{"compound": "β-Al1.25Ga0.75O3/β-Al0.25Ga1.75O3 on β-AlGaO3(010)", "method": "a dielectric-dependent hybrid + spin-orbit coupling", "remark": "this method failed a lab check: barrier for holes", "valence band offset of the first layer with respect to the second layer [eV]": -0.105}
{"compound": "β-(Al0.375Ga0.625)2O3/β-Al0.75In0.25GaO3 heterostructure, coherently strained to (001)-oriented β-Al0.75In0.25GaO3", "method": "a dielectric-dependent hybrid + spin-orbit coupling", "remark": "this method failed a lab check: barrier for holes", "valence band offset of the first layer with respect to the second layer [eV]": -0.010}
{"compound": "PbHf0.75Ti0.25O3/KNbO3 heterostructure, coherently strained to (001)-oriented PbHf0.75Ti0.25O3", "method": "a dielectric-dependent hybrid + spin-orbit coupling", "valence band offset of the first layer with respect to the second layer [eV]": 0.694, "calculated energy gap of the first layer [eV]": 3.37, "calculated energy gap of the second layer [eV]": 2.76}